PrCo2P2 (I4/mmm) | DFT (r2SCAN) | permittivity at 633 nm (ε1): 1.5 | permittivity at 633 nm (ε2): 11